DFT results

Ti30WMo6N39 (space group P3) by r2SCAN → unit cell volume (76 atoms) 739.5 Å³
TiV2Co (space group Immm) by HSE06 → cell volume V (Z = 2) 103.4 Å³
Mn3F8 (space group Cmmm) by r2SCAN+U → volume of the conventional unit cell 317.2 Å³, number of atoms in the cell 22, volume per atom 14.42 Å³
AgSnF6 (space group P-1) by r2SCAN → unit-cell volume 116.2 Å³, number of formula units Z 1
TaV2C (space group Cmcm) by r2SCAN → unit cell volume 188.5 Å³, number of formula units Z 4
LiBaInTe2 (space group R3m) by r2SCAN → unit cell volume (hexagonal axes) 560.1 Å³, number of atoms in the cell 15
SbFeO3 (space group R3c) by PET-OMat-S (machine-learned potential) → unit cell volume (hexagonal axes) 411.3 Å³, number of formula units Z 6, volume per atom 13.71 Å³
SrZn2O3 (space group Immm) by MACE-MPA-0+D3(BJ) (machine-learned potential) → volume of the conventional unit cell (Z = 2) 150.3 Å³
HfZrCS (space group P63mc) by r2SCAN → unit-cell volume 121.5 Å³, number of atoms in the cell 8
Sn3GeSe4 (space group Cm) by LDA → conventional cell volume 466.2 Å³, number of formula units Z 2
TaO2 (space group Fm-3m) by r2SCAN → unit-cell volume (Z = 4) 122.6 Å³, volume per atom 10.22 Å³
PdNiGeSi (space group Pmc21) by PBEsol → unit cell volume 110.4 Å³, number of formula units Z 2